A neutral Ge-on-Ca antisite (site 2 of 2) in Ca2GeO4 (space group P21/c) (28-atom cell) was studied in HSE06, where its computed largest gap near EF equals 4.473 eV and its computed energy gap between occupied and unoccupied states equals 4.473 eV.